At the PET-MAD-S 1.6 (machine-learned potential) level, CaZn₂As₂ (P3̄m1) shows a volume of the unit cell of 104.2 Å³ and a number of formula units Z of 1.

According to PBEsol, ScBN₂ (Pna2₁) has a volume of the conventional unit cell of 144.7 Å³ and a number of atoms in the cell of 16.

At the PBEsol level, CdBe5S4Te2 (P3m1) shows a unit-cell volume (Z = 1) of 220.3 Å³.

At the r²SCAN level, La₂Po₂O (Ibam) shows a volume of the unit cell of 602.2 Å³ and a number of atoms in the cell of 20.

According to MACE-MPA-0 (machine-learned potential), ScInAl₂N₄ (Imma) has a unit-cell volume of 332.1 Å³ and a number of formula units Z of 4.

At the PBEsol level, Ni₂CuAl (P2/m) shows a cell volume (4 atoms) of 45.23 Å³.

According to r2SCAN+rVV10, KLaIn₂Br₆ (R3) has a volume of the unit cell (hexagonal axes) of 1127 Å³ and a number of formula units Z of 3.

At the PBEsol level, NbRu₅ (P6̄2m) shows a unit cell volume (Z = 1) of 83.88 Å³.

At the HSE12s level, Pt2Mo-type VNi2 (Immm) shows a unit cell volume of 65.34 Å³ and a number of formula units Z of 2.

According to r2SCAN+D3(BJ), C₆H₃F₃ (C2/c) has a volume of the conventional unit cell of 515.6 Å³ and a number of formula units Z of 4.

At the r²SCAN level, Nb₃SbH (P4₂/mmc) shows a cell volume V of 152.8 Å³ and a number of formula units Z of 2.

According to PBE+D3(BJ), PbGeCS (P3m1) has a volume of the unit cell of 80.17 Å³ and a number of formula units Z of 1.